{"compound": "CrSbI6", "space_group": "#5", "method": "r2SCAN+U+rVV10 shifted to the HSE06 gap", "computed blueshift of the absorption onset from the bandgap [eV]": 0.24, "direct-transition absorption onset at α = 10 × 10⁴ cm⁻¹ [eV]": 2.33, "direct contribution to the absorption coefficient at 589 nm [per μm]": 1.2, "ideal solar cell efficiency for a 0.5 μm thick absorber with direct absorption only [%]": 23.0}
{"compound": "ScNbCo2Sb2", "space_group": "#31", "method": "r2SCAN shifted to the HSE06 gap", "computed blueshift of the absorption onset from the bandgap [eV]": 0.54, "direct-transition absorption onset at α = 10 × 10⁴ cm⁻¹ [eV]": 1.94, "direct contribution to the absorption coefficient at 589 nm [per μm]": 20, "ideal solar cell efficiency for a 0.5 μm thick absorber with direct absorption only [%]": 18.8}
{"compound": "ZrHTeCl", "space_group": "#160", "method": "r2SCAN+rVV10 shifted to the HSE06 gap", "computed blueshift of the absorption onset from the bandgap [eV]": 0.33, "direct-transition absorption onset at α = 10 × 10⁴ cm⁻¹ [eV]": 2.56, "direct contribution to the absorption coefficient at 589 nm [per μm]": 0.00, "ideal solar cell efficiency for a 0.5 μm thick absorber with direct absorption only [%]": 10.7}
{"compound": "Ti5O8", "space_group": "#1", "method": "r2SCAN+U shifted to the HSE06 gap", "computed blueshift of the absorption onset from the bandgap [eV]": 0.05, "direct-transition absorption onset at α = 10 × 10⁴ cm⁻¹ [eV]": 1.77, "direct contribution to the absorption coefficient at 589 nm [per μm]": 24, "ideal solar cell efficiency for a 0.5 μm thick absorber with direct absorption only [%]": 29.9}
{"compound": "YMgAlS4", "space_group": "#74", "method": "r2SCAN shifted to the HSE06 gap", "computed blueshift of the absorption onset from the bandgap [eV]": 1.01, "direct-transition absorption onset at α = 10 × 10⁴ cm⁻¹ [eV]": 4.15, "direct contribution to the absorption coefficient at 589 nm [per μm]": 0.00, "ideal solar cell efficiency for a 0.5 μm thick absorber with direct absorption only [%]": 7.7}
{"compound": "Rb2CoNp3O12", "space_group": "#166", "method": "r2SCAN shifted to the HSE06 gap", "computed blueshift of the absorption onset from the bandgap [eV]": 0.02, "direct-transition absorption onset at α = 10 × 10⁴ cm⁻¹ [eV]": 3.88, "direct contribution to the absorption coefficient at 589 nm [per μm]": 0.00, "ideal solar cell efficiency for a 0.5 μm thick absorber with direct absorption only [%]": 4.5}
{"compound": "Pb2HfS4", "space_group": "#55", "method": "r2SCAN shifted to the HSE06 gap + spin-orbit coupling", "computed blueshift of the absorption onset from the bandgap [eV]": 0.18, "direct-transition absorption onset at α = 10 × 10⁴ cm⁻¹ [eV]": 2.42, "direct contribution to the absorption coefficient at 589 nm [per μm]": 6.1, "ideal solar cell efficiency for a 0.5 μm thick absorber with direct absorption only [%]": 26.2}
{"compound": "Fr2Sr2BiSb", "space_group": "#99", "method": "r2SCAN shifted to the HSE06 gap + spin-orbit coupling", "computed blueshift of the absorption onset from the bandgap [eV]": 0.48, "direct-transition absorption onset at α = 10 × 10⁴ cm⁻¹ [eV]": 1.99, "direct contribution to the absorption coefficient at 589 nm [per μm]": 12, "ideal solar cell efficiency for a 0.5 μm thick absorber with direct absorption only [%]": 22.2}
{"compound": "BaMg2Sb2", "space_group": "P-3m1", "method": "r2SCAN+rVV10 shifted to the HSE06 gap", "computed blueshift of the absorption onset from the bandgap [eV]": 0.79, "direct-transition absorption onset at α = 10 × 10⁴ cm⁻¹ [eV]": 2.23, "direct contribution to the absorption coefficient at 589 nm [per μm]": 0.00, "ideal solar cell efficiency for a 0.5 μm thick absorber with direct absorption only [%]": 11.0}
{"compound": "ordered CaSn0.5Ge0.5N2", "space_group": "#31", "method": "r2SCAN shifted to the HSE06 gap", "computed blueshift of the absorption onset from the bandgap [eV]": 0.29, "direct-transition absorption onset at α = 10 × 10⁴ cm⁻¹ [eV]": 3.40, "direct contribution to the absorption coefficient at 589 nm [per μm]": 0.00, "ideal solar cell efficiency for a 0.5 μm thick absorber with direct absorption only [%]": 13.0}
{"compound": "Tl2TbErSe4", "space_group": "#10", "method": "r2SCAN+rVV10 shifted to the HSE06 gap", "remark": "4f levels left out", "computed blueshift of the absorption onset from the bandgap [eV]": 1.25, "direct-transition absorption onset at α = 10 × 10⁴ cm⁻¹ [eV]": 3.45, "direct contribution to the absorption coefficient at 589 nm [per μm]": 0.0075, "ideal solar cell efficiency for a 0.5 μm thick absorber with direct absorption only [%]": 3.5}
{"compound": "ZrVAt6", "space_group": "P-31m", "method": "r2SCAN+rVV10 shifted to the HSE06 gap", "computed blueshift of the absorption onset from the bandgap [eV]": 0.16, "direct-transition absorption onset at α = 10 × 10⁴ cm⁻¹ [eV]": 2.11, "ideal solar cell efficiency for a 0.5 μm thick absorber with direct absorption only [%]": 20.0}
{"compound": "Sr3V2H2O5", "space_group": "#71", "method": "r2SCAN shifted to the HSE06 gap", "computed blueshift of the absorption onset from the bandgap [eV]": 0.61, "direct-transition absorption onset at α = 10 × 10⁴ cm⁻¹ [eV]": 3.71, "direct contribution to the absorption coefficient at 589 nm [per μm]": 0.00, "ideal solar cell efficiency for a 0.5 μm thick absorber with direct absorption only [%]": 3.3}
{"compound": "NiGaAtO6", "space_group": "#163", "method": "r2SCAN+U shifted to the HSE06 gap", "computed blueshift of the absorption onset from the bandgap [eV]": 0.36, "direct-transition absorption onset at α = 10 × 10⁴ cm⁻¹ [eV]": 2.76, "direct contribution to the absorption coefficient at 589 nm [per μm]": 0.00, "ideal solar cell efficiency for a 0.5 μm thick absorber with direct absorption only [%]": 15.2}
{"compound": "IrSeCl", "space_group": "#156", "method": "r2SCAN+rVV10 shifted to the HSE06 gap", "computed blueshift of the absorption onset from the bandgap [eV]": 0.07, "direct-transition absorption onset at α = 10 × 10⁴ cm⁻¹ [eV]": 2.84, "direct contribution to the absorption coefficient at 589 nm [per μm]": 0.00, "ideal solar cell efficiency for a 0.5 μm thick absorber with direct absorption only [%]": 9.5}
{"compound": "ZnMnO2", "space_group": "#122", "method": "r2SCAN+U shifted to the HSE06 gap", "computed blueshift of the absorption onset from the bandgap [eV]": 0.04, "direct-transition absorption onset at α = 10 × 10⁴ cm⁻¹ [eV]": 4.51, "direct contribution to the absorption coefficient at 589 nm [per μm]": 0.00, "ideal solar cell efficiency for a 0.5 μm thick absorber with direct absorption only [%]": 18.3}
{"compound": "LaTaON2", "space_group": "#1", "method": "r2SCAN shifted to the HSE06 gap", "computed blueshift of the absorption onset from the bandgap [eV]": 0.31, "direct-transition absorption onset at α = 10 × 10⁴ cm⁻¹ [eV]": 2.81, "direct contribution to the absorption coefficient at 589 nm [per μm]": 0.00, "ideal solar cell efficiency for a 0.5 μm thick absorber with direct absorption only [%]": 10.6}
{"compound": "RaCd2P2", "space_group": "#164", "method": "r2SCAN+rVV10 shifted to the HSE06 gap", "computed blueshift of the absorption onset from the bandgap [eV]": 0.10, "direct-transition absorption onset at α = 10 × 10⁴ cm⁻¹ [eV]": 2.26, "direct contribution to the absorption coefficient at 589 nm [per μm]": 7.9, "ideal solar cell efficiency for a 0.5 μm thick absorber with direct absorption only [%]": 30.2}
{"compound": "CsTiVF6", "space_group": "#74", "method": "r2SCAN+U shifted to the HSE06 gap", "computed blueshift of the absorption onset from the bandgap [eV]": 0.25, "direct-transition absorption onset at α = 10 × 10⁴ cm⁻¹ [eV]": 2.24, "direct contribution to the absorption coefficient at 589 nm [per μm]": 4.8, "ideal solar cell efficiency for a 0.5 μm thick absorber with direct absorption only [%]": 16.0}
{"compound": "Fe2RhBr8", "space_group": "#8", "method": "r2SCAN+U+rVV10 shifted to the HSE06 gap", "computed blueshift of the absorption onset from the bandgap [eV]": 0.10, "direct-transition absorption onset at α = 10 × 10⁴ cm⁻¹ [eV]": 2.21, "direct contribution to the absorption coefficient at 589 nm [per μm]": 7.5, "ideal solar cell efficiency for a 0.5 μm thick absorber with direct absorption only [%]": 28.0}
{"compound": "Ag2TcCl4F2", "space_group": "#12", "method": "r2SCAN+rVV10 shifted to the HSE06 gap", "computed blueshift of the absorption onset from the bandgap [eV]": 0.14, "direct-transition absorption onset at α = 10 × 10⁴ cm⁻¹ [eV]": 3.26, "direct contribution to the absorption coefficient at 589 nm [per μm]": 0.00, "ideal solar cell efficiency for a 0.5 μm thick absorber with direct absorption only [%]": 5.9}
{"compound": "Ba3PtS2", "space_group": "#71", "method": "r2SCAN+rVV10 shifted to the HSE06 gap", "computed blueshift of the absorption onset from the bandgap [eV]": 0.03, "direct-transition absorption onset at α = 10 × 10⁴ cm⁻¹ [eV]": 2.84, "direct contribution to the absorption coefficient at 589 nm [per μm]": 0.00, "ideal solar cell efficiency for a 0.5 μm thick absorber with direct absorption only [%]": 10.8}
{"compound": "TlBr2F", "space_group": "#12", "method": "r2SCAN+rVV10 shifted to the HSE06 gap", "computed blueshift of the absorption onset from the bandgap [eV]": 0.22, "direct-transition absorption onset at α = 10 × 10⁴ cm⁻¹ [eV]": 3.30, "direct contribution to the absorption coefficient at 589 nm [per μm]": 0.00, "ideal solar cell efficiency for a 0.5 μm thick absorber with direct absorption only [%]": 6.7}
{"compound": "C12H7CuN6O2", "space_group": "#4", "method": "r2SCAN+rVV10 shifted to the HSE06 gap", "computed blueshift of the absorption onset from the bandgap [eV]": 0.12, "direct-transition absorption onset at α = 10 × 10⁴ cm⁻¹ [eV]": 2.47, "direct contribution to the absorption coefficient at 589 nm [per μm]": 0.00, "ideal solar cell efficiency for a 0.5 μm thick absorber with direct absorption only [%]": 12.3}